Simulation summary

compound	space group	method	result
Ta2Nb3	Fmmm	MS2	unit-cell volume 354.2 Å³; number of formula units Z 4
pyrochlore In2Ge2O7	-	r2SCAN+D3(BJ)	unit-cell volume (88 atoms) 921.1 Å³
Ba3LaBi3	R3c, rhombohedral	HSE	unit-cell volume (hexagonal axes, Z = 6) 1718 Å³; volume per atom 40.91 Å³
TiNbO4	Cmmm	MACE-MPA-0 (machine-learned potential)	unit-cell volume (12 atoms) 138.3 Å³
MoSeS	P-3m1	r2SCAN+rVV10	unit-cell volume (6 atoms) 116.0 Å³
Cs3Au3As2	R-3m, rhombohedral	r2SCAN+rVV10	unit-cell volume (hexagonal axes, Z = 3) 775.7 Å³
AlIn3O6	R3, rhombohedral	MACE-MPA-0 (machine-learned potential)	unit-cell volume (hexagonal axes) 357.0 Å³; number of formula units Z 3
ThNbSCl7	P-1	r2SCAN+rVV10	unit-cell volume (Z = 2) 541.6 Å³
TiOsIrAl	F-43m, cubic	rSCAN	unit-cell volume 224.5 Å³; number of formula units Z 4
Au2WS4	I-42m, tetragonal	LDA	unit-cell volume 298.7 Å³; number of formula units Z 2
Ca2PCl	P3m1, trigonal	GGA-PBEsol	unit-cell volume 110.9 Å³; number of formula units Z 1; volume per atom 27.72 Å³
AcHgO6I	P312	rVV10	unit-cell volume 146.1 Å³; number of formula units Z 1
Pb2TeBrCl	C2/m, monoclinic	LDA	unit-cell volume (20 atoms) 619.6 Å³
Na4SeS	P4/mmm, tetragonal	PET-MAD-S 1.6+D3(BJ) (machine-learned potential)	unit-cell volume 142.1 Å³; number of formula units Z 1
CoNbO4	C2/m, monoclinic	r2SCAN+rVV10	unit-cell volume (Z = 4) 279.1 Å³
LiReO4	I41cd, tetragonal	MACE-MPA-0+D3(BJ) (machine-learned potential)	unit-cell volume (Z = 16) 1436 Å³
MgHg4S5	R3m	LDA	unit-cell volume (hexagonal axes) 737.1 Å³; number of atoms in the cell 30
monoclinic CdSiO3	-	rev-vdW-DF2	unit-cell volume (60 atoms) 773.4 Å³
Nb4Rh4AsP3	Pm, monoclinic	r²SCAN	unit-cell volume (12 atoms) 174.0 Å³
Ba2Au3Pb4As	P-4m2, tetragonal	rMS-RPBEl	unit-cell volume (10 atoms) 290.6 Å³
KYPdO3	Imm2	MACE-MPA-0 (machine-learned potential)	unit-cell volume 174.3 Å³; number of formula units Z 2
Na2Li3F5	I4/mmm, tetragonal	PET-MAD-S 1.6 (machine-learned potential)	unit-cell volume (20 atoms) 199.1 Å³; volume per atom 9.955 Å³
BaSrHfNbO6	F-43m	r²SCAN	unit-cell volume 554.7 Å³; number of atoms in the cell 40
ZnTe	Cmcm, orthorhombic	SevenNet-l3i5 (machine-learned potential)	unit-cell volume (8 atoms) 194.0 Å³; volume per atom 24.25 Å³
inverse Heusler Mn2RuSi	F-43m	r²SCAN	unit-cell volume 195.0 Å³; number of atoms in the cell 16
NbWB2	Pmc21	PET-OMat-S (machine-learned potential)	unit-cell volume (Z = 2) 87.95 Å³
BaAgZn2Ga	C2, monoclinic	GGA-PBEsol	unit-cell volume (Z = 2) 218.3 Å³; volume per atom 21.83 Å³
NbSb2	C2/m	HSE	unit-cell volume 268.2 Å³; number of atoms in the cell 12
ScAsTe	Pnma, orthorhombic	r2SCAN+D4	unit-cell volume (Z = 4) 266.3 Å³
Al3NP2	P3m1, trigonal	r²SCAN	unit-cell volume 101.1 Å³; number of formula units Z 1; volume per atom 16.84 Å³
WSTe	R3m, rhombohedral	LDA	unit-cell volume (hexagonal axes) 182.2 Å³; number of formula units Z 3
Lu2Fe3Si5	Ibam, orthorhombic	r²SCAN	unit-cell volume (40 atoms) 562.5 Å³